Simulation summary

At the r2SCANh level, BaSc2(SeO3)4 (P-1, triclinic) shows a volume of 15.8 Å³ per atom.

According to rev-vdW-DF2, OCl2 (I41/amd, tetragonal) (at p = 0.5 GPa) has a volume of 20.2 Å³ per atom.

According to r2SCAN+U, PtCrSbO6 (P42nm, tetragonal) has a volume of 10.8 Å³ per atom.

According to SevenNet-0 (machine-learned potential), Sc6TaSbO2 (Fm-3m) has a volume of 18.0 Å³ per atom.

According to r2SCAN+rVV10, MgYAu2Cd2 (P-3m1, trigonal) (under biaxial strain of +0.5% in the (0001) plane) has a volume of 20.9 Å³ per atom.

At the r²SCAN level, Sr6Mg7H26 (C2/m) shows a volume of 11.8 Å³ per atom.

At the r²SCAN level, VMnCoPt (Pmmm) shows a volume of 13.4 Å³ per atom.

According to r²SCAN, Eu6TeO12 (R-3) has a volume of 14.4 Å³ per atom.

According to GGA-PBEsol, NbRuCu (I4mm, tetragonal) has a volume of 14.3 Å³ per atom.

At the r²SCAN level, ScTiSe3 (C2/m, monoclinic) shows a volume of 22.7 Å³ per atom.

At the r2SCAN+rVV10 level, Tl2TiCl4F2 (C2/m) shows a volume of 22.4 Å³ per atom.

According to r2SCAN+U, Ba7CoV6O21Cl4 (Cmcm, orthorhombic) has a volume of 16.9 Å³ per atom.

According to MACE-MPA-0 (machine-learned potential), Tl3InP2Bi2 (C2, monoclinic) has a volume of 33.7 Å³ per atom.

According to Stillinger-Weber (force field), Hg8Zn4Se6TeS5 (Cm, monoclinic) has a volume of 25.3 Å³ per atom.

At the r²SCAN level, Ag3VSe4 (P-43m, cubic) shows a volume of 29.2 Å³ per atom.

At the HSE level, In2Ga2As2PSb (Cmm2, orthorhombic) shows a volume of 26.4 Å³ per atom.